DFT results

When AgGa3As2Se2 (P-4m2) is calculated with r²SCAN, the average energy of the polar longitudinal-optic modes is 26 meV.

When Y2InPb3 (Cmmm) is calculated with r²SCAN, the ωp is 4.65 eV, the √⟨v_F²⟩ is 7.06 ×10⁵ m/s, the figure of merit ρ0λ is 17.4 ×10⁻¹⁶ Ω m², the minimum plasma energy ħω_p is 4.43 eV, the maximum plasma frequency is 4.84 eV and the figure of merit ρλ along the optimal transport axis is 16.5 ×10⁻¹⁶ Ω m².

When rhombohedral BaHf(BO3)2 (R-3, no. 148) is calculated with r²SCAN, the Eg (r2SCAN, no SOC) is 5.42 eV.

When orthorhombic Pd4ZnAl (Pnma, no. 62) is calculated with r²SCAN, the Pd 4d orbital occupancy per atom is 9.4, the Pd 4d-band center vs. EF (occupied states) is -2.95 eV, the Zn 3d orbital occupancy per atom is 10, the Zn 3d-band center vs. EF (occupied states) is -7.14 eV, the Al 3p orbital occupancy per atom is 2.0 and the Al 3p-band center vs. EF (occupied states) is -4.01 eV.

We ran B3LYP on hexagonal CrSi2 and found that its E_f is 0.20 eV/atom. In experiments on it, the formation enthalpy is -23.1 kcal/mol, or -0.334 eV/atom (298 K).

When monoclinic Cs3InV2Cl9 (C2/m, no. 12) is calculated with r2SCAN+U+rVV10, the E above hull is 108 meV atom⁻¹ and the crystal density is 3.65 g/cm^3.

When tetragonal MgAl2SiP4 (I-4, no. 82) is calculated with r²SCAN, the E_f is -0.60 eV/atom.

We ran r²SCAN on Sc3Cu4Sn2Si2 (Immm) and found that its E_f is -0.51 eV/atom.

We ran HSEsol on RbBeF3 (P212121) and found that its computed direct gap Eg,dir is 8.881 eV.

When triclinic C2H7O2N3 (P-1, no. 2) is calculated with r2SCAN+rVV10, the average electron effective mass is 3.50 m_e.

When orthorhombic K2AgAuZrTe4 (C222, no. 21) is calculated with PBEsol, the longitudinal wave speed cL in a polycrystal is 2.565 km s⁻¹, the aggregate shear-wave velocity VS is 1.302 km s⁻¹ and the θD^el is 137.1 K.

We ran r2SCAN+rVV10 on monoclinic Ta2NiSe6 (C2/m, no. 12) and found that its rigidity modulus is 19.9 GPa, its elastic modulus (E) is 51.4 GPa, its Poisson's ratio is 0.29, its crystal density is 7.55 g/cm^3, its hydrostatic bulk modulus is 31.6 GPa and its AU is 6.1.